Calculated properties

When B2 FeCo (Pm-3m, No. 221) (biaxially strained by -2.4% in the (110) plane) is calculated with MACE-MPA-0 (machine-learned potential), the lowest zone-center optical phonon frequency (negative if imaginary) is 216.4 cm-1.